When Co$_{2}$NiCu$_{3}$Zn$_{3}$Al$_{3}$ in Cmm2, #35 is calculated with r2SCAN+rVV10, the E$_{f}$ is -0.26 eV/atom.

We ran GW (G₀W₀@PBEsol) on SnZnSSe in P3m1 (+2% biaxial strain in the (0001) plane) and found that its calculated lowest direct bandgap is 1.249 eV.

We ran r2SCAN on B3As2Sb in P3m1 (-2.25% biaxial strain in the (10-10) plane) and found that its lowest optical phonon frequency at Γ (imaginary shown as negative) is 101.0 cm^-1, its average κ$_{L}$ at 300 K is 355.0 W/m·K, its κ$_{L}$ (⊥ c, 300 K) is 428.3 W/m·K, its c-axis lattice thermal conductivity at 300 K is 208.3 W/m·K and its average lattice thermal conductivity of the isotopically pure crystal at 300 K is 425.1 W/m·K.

We ran r2SCAN on La$_{2}$NiGe$_{3}$ in Fmmm, #69 and found that its Ge 4s orbital occupancy per atom is 1.3, its Ge 4s-band center vs. E$_{F}$ (occupied states) is -8.79 eV, its Ge 4p orbital occupancy per atom is 2.9 and its Ge 4p-band center vs. E$_{F}$ (occupied states) is -2.83 eV.

We ran HSE06 on SrNbNO$_{2}$ in P4mm, #99 and found that its volume per atom is 14.0 Å^3/atom.

When MgPd2Si2 in Fmmm is calculated with r2SCAN, the Im ε$_{inter}$ at ħω = 0.5 eV is 34, the Im ε$_{inter}$ at ħω = 0.75 eV is 34, the Im ε$_{inter}$ at ħω = 1 eV is 33, the Im ε$_{inter}$ at ħω = 1.25 eV is 29, the Im ε$_{inter}$ at ħω = 1.5 eV is 26 and the Im ε$_{inter}$ at ħω = 2 eV is 24.

When Hg$_{8}$SeTe$_{7}$ in Pmm2, #25 (-2.4% (001) biaxial strain) is calculated with PBEsol, the strain energy per atom is 4.805 meV per atom and the average in-plane stress (tensile positive) is -0.971 GPa.

When Sc$_{4}$AsPTe$_{2}$ in P2/m, #10 is calculated with r2SCAN, the ε′(633 nm) is 6.3 and the imaginary part of the relative permittivity at 633 nm is 9.1.

When LaNb$_{2}$N$_{4}$ in Cmcm, #63 is calculated with r2SCAN, the Fermi-level density of states is 0.19 per eV per atom.

We ran r2SCAN on HfZn$_{2}$Ga$_{5}$ in C2/m, #12 and found that its ρ × λ (worst axis) is 21.0 ×10⁻¹⁶ Ω m².

When CeClF$_{2}$ in Cmcm, #63 is calculated with r2SCAN+U, the hull distance is 8 meV per atom and the density is 4.85 g/cm3.

We ran r2SCAN+rVV10 on SrMg(111) on Ti$_{2}$AlC(0001) and found that its work per unit area to separate the interface into two free surfaces is 2.24 J m-2, its shortest film–substrate distance is 2.96 Å and its V$_{CPD}$ is -1.84 eV.

We ran r2SCAN on Sr$_{2}$(NO$_{3}$)(OH)$_{3}$ in P$\bar{6}$2m, #189 (remark: signs depend on the cell's orientation) and found that its linear electrooptic coefficient r11 (electronic only) is 0.25 pm/V.

We ran r2SCAN on Ba$_{3}$InSn$_{2}$O$_{9}$ in P$\bar{3}$m1, #164 and found that its E$_{f}$ is -2.32 eV/atom.

When CaY$_{2}$Sn$_{2}$ in P4/mbm, #127 is calculated with r2SCAN, the average Bader charge of Y is 1.32 e and the average Bader charge of Sn is -1.90 e.

When Eu2TmTaO6 in C2/m is calculated with r2SCAN, the effective mass of holes in the c direction is 38 m0.

We ran r2SCAN on V$_{7}$CrGa$_{4}$N$_{4}$ in P$\bar{3}$m1, #164 and found that its density is 6.65 g/cm3, its formation energy ΔE$_{cp}$ relative to the most competing phases is 25 meV per atom, its crystal binding energy relative to isolated atoms is 4.98 eV/atom and its density of states at the Fermi energy is 0.59 per eV per atom.

When TiIrSi in Pnma, #62 is calculated with r2SCAN, the slope of ω(P) for the highest-energy phonon is 3.1 cm-1/GPa, the −d ln ω$_{max}$/d ln V is 1.52, the min. Grüneisen γ (modes ≥ 50 cm-1) is 1.2 and the K$_{0}$ is 224 GPa.

We ran r2SCAN on SrY$_{2}$F$_{8}$ in C2, #5 and found that its main component V$_{zz}$ of the EFG tensor at Sr is 3.28 ×10²¹ V/m², its Sr quadrupolar asymmetry parameter η$_{Q}$ is 0.31, its magnitude of C$_{Q}$(Sr) is 24.2 MHz, its highest NQR transition frequency for Sr is 4.00 MHz, its main component V$_{zz}$ of the EFG tensor at Y is 6.08 ×10²¹ V/m² and its Y quadrupolar asymmetry parameter η$_{Q}$ is 0.37.

When a Sn-on-Zn antisite (SnZn) in stannite Cu$_{2}$ZnSnS$_{4}$ is calculated with r2SCAN with HSE06 band edges (remark: further charges may be stable), the unpaired electron number in the q = +2 state is 0.00, the unpaired electron number in the q = +1 state is 1 and the unpaired electron number in the q = 0 state is 0.00.

We ran r2SCAN on NiCu$_{3}$Al$_{6}$ in P3m1, #156 and found that its Fermi-level density of states is 0.26 per eV per atom.

We ran r2SCAN on MgZn2F6 in P42/mnm and found that its m$_{e}$* (∥ ab) is 0.51 m0 and its electron effective mass along the c axis is 0.48 m0.

When MgSc$_{2}$Rh in P4mm, #99 (at a pressure of 6 GPa) is calculated with LDA (VWN), the calculated energy band gap is 0.00 eV.

We ran r2SCAN+U and HSE06 on GaMoO$_{3}$ in C2/c, #15 and found that its wavenumber of the highest-lying longitudinal polar phonon is 806 cm^-1.

We ran r2SCAN+U+rVV10 shifted to the HSE06 gap on TlHgV$_{2}$Br$_{8}$ in P1, #1 and found that its calculated offset of the absorption onset above the band gap is 1.05 eV, its absorption threshold for vertical transitions at α = 10 μm⁻¹ is 2.00 eV, its direct absorption coefficient at 589 nm is 21 per μm and its maximum theoretical PV efficiency for a 0.5-micrometer-thick absorber (direct absorption only) is 7.3 %.

When CuHg2AlS4 in I-42m is calculated with HSE06, the volume per atom is 22.1 Å^3/atom.

When N on the O site (NO) in CaHfTi$_{2}$O$_{7}$ in P$\bar{1}$, #2 (2i site at (0.07, 0.22, 0.79), under the growth conditions most favorable for the defect) is calculated with r2SCAN with HSE06 band edges (remark: further charges may be stable), the formation energy at the VBM for charge state +3 is -3.45 eV, the formation energy at the VBM for charge state +2 is -1.35 eV, the formation energy at the VBM for charge state 0 is 2.78 eV and the formation energy at the VBM for charge state -1 is 4.15 eV.

We ran HSE06 with spin–orbit coupling on BaSrGe in Pnma, #62 and found that its intrinsic Seebeck coefficient along the a axis at 300 K is -253 μV K⁻¹, its intrinsic Seebeck coefficient along the a axis at 600 K is -116 μV K⁻¹, its intrinsic Seebeck coefficient along the a axis at 900 K is -90 μV K⁻¹, its intrinsic Seebeck coefficient along the b axis at 600 K is -25 μV K⁻¹ and its intrinsic Seebeck coefficient along the b axis at 900 K is -58 μV K⁻¹.

We ran r2SCAN with spin–orbit coupling on hole-type charge carriers in calcium-intercalated graphite (CaC$_{6}$) (remark: The undoped crystal's own electrons and holes change the coefficient by 10 μV/K or more up to 10²¹ per cm³ at 300 K, up to 10²¹ at 600 K and up to 10²¹ at 900 K, and the second set's often at heavier doping and lower temperature too. Those values, of which some even have their sign reversed, hang on the overlap, and on giving electrons and holes the same relaxation time. r2SCAN can close a real gap. HSE06 gives these bands no gap) and found that its Seebeck coefficient S at T = 300 K and doping concentration 1e+18 cm⁻³ is -2 μV K⁻¹, its Seebeck coefficient S at T = 300 K and doping concentration 1e+19 cm⁻³ is -2 μV K⁻¹, its Seebeck coefficient S at T = 300 K and doping concentration 1e+20 cm⁻³ is -2 μV K⁻¹ and its Seebeck coefficient S at T = 300 K and doping concentration 1e+21 cm⁻³ is -2 μV K⁻¹.

We ran r2SCAN on Pd$_{4}$In$_{3}$Al in P4/mmm, #123 and found that its 4d-projected local density of states at the Fermi level per eV per palladium atom is 0.20, its 5s-projected local density of states at the Fermi level per eV per indium atom is 0.076, its 5p-projected local density of states at the Fermi level per eV per indium atom is 0.30 and its 3p-projected local density of states at the Fermi level per eV per aluminum atom is 0.27.

When theta-CuAl$_{2}$ (T = 300 K) is calculated with r2SCAN, the phonon frequency below which 50% of the heat is carried is 72 cm^-1 and the phonon frequency below which 90% of the heat is carried is 193 cm^-1.

When Ba$_{5}$Nb$_{4}$O$_{15}$(0001) in P$\bar{3}$m1, #164 (outermost layer Ba, subsurface 3 O, from the bulk band edges) is calculated with r2SCAN, the surface electron affinity is 1.97 eV.